First-principles data

Si [C2/m, no. 12] by r²SCAN → electron Fröhlich parameter α_e 0.009, electron polaron binding energy 0.31 meV, hole Fröhlich coupling constant 0.006, stabilisation energy of the hole polaron 0.21 meV, h⁺ polaron eff. mass 0.26 mₑ, average longitudinal optical (LO) phonon energy 33 meV
Sc2Ru2Ga [Immm, no. 71] by r²SCAN → DOS at E_F 0.56 per eV per atom
ordered NiGa0.5Al0.5 [P4/mmm, no. 123] by r²SCAN → shear modulus 68.2 GPa, tensile modulus 182 GPa, Poisson's ratio (μ) 0.33, calculated density 7.52 g/cm^3, incompressibility K 178 GPa, elastic anisotropy index Aᵁ 2.7
LaCoAl4 [Pmma, no. 51] by r²SCAN → optical dielectric constant (real part, 633 nm) 3.4, imaginary part of the dielectric function at 633 nm 27
ordered In0.75Ga0.25P [P-43m, no. 215] by r²SCAN (remark: signs depend on the cell's orientation) → electrooptic constant r41 -2.13 pm/V
Y2RhZn [P4/mmm, no. 123] by r²SCAN → (ρλ)_max (worst transport axis) 14.7 ×10⁻¹⁶ Ω m²
SrGa2Te2Se2 [Cccm, no. 66], at 600 kelvin by r2SCAN+rVV10 → 100 × F_cubic/F_harmonic at classical thermal displacements 27, four-phonon scattering as a percentage of all scattering of heat-carrying phonons 16, percentage of lattice thermal conductivity from wave-like tunnelling 16
Y2Ru3Cu [R-3m, no. 166], (0001) biaxial strain, ε = +3.6% by GGA-PBEsol → calculated E_gap 0.00 eV
W3Au [Pm-3n, no. 223], -0.8% strain applied along the [111] axis by SevenNet-l3i5 (machine-learned potential) → energy relative to the unstrained structure 0.312 meV per atom, applied uniaxial stress (σ > 0 for tension) -0.765 GPa
Al7Te8I3Cl2 [P1] by r2SCAN+D4 → shear modulus 12 GPa, tensile modulus 30 GPa
ericlaxmanite (Cu4O(AsO4)2) by r2SCAN and HSE06 → ν of the strongest IR band 724 1/cm, intensity of the strongest IR band 1059 km/mol, total intensity of the IR-active modes 8273 km/mol, highest polar longitudinal optical phonon frequency 919 1/cm
MnNi2Au [P4/mmm, no. 123] by r²SCAN → shear modulus 81.3 GPa, tensile modulus 210 GPa, Poisson's ratio (μ) 0.29, calculated density 11.8 g/cm^3, incompressibility K 170 GPa, elastic anisotropy index Aᵁ 0.67
Mg4Pt3AuAlGa [P1, no. 1] by HISS → cell volume per atom 17.7 Å³ per atom
PbTcBr6 [C2/m, no. 12] by r2SCAN+rVV10 → separation of the two highest valence bands in the VBM spin channel 0.20 eV
Ba3SrSi2O8 [P-3m1, no. 164] by r²SCAN (remark: has imaginary modes) → optical permittivity ε_opt 3.25, index of refraction (n) 1.80, refractive index anisotropy (Δn) 0.051, optical reflectivity at photon energies below E_g 0.082, electronic polarizability 22.9 Å³ per formula unit, highest polar longitudinal optical phonon frequency 1054 1/cm
Y4PtCu3 [Pmm2, no. 25] by GGA-PBEsol → bulk modulus B_0 82 GPa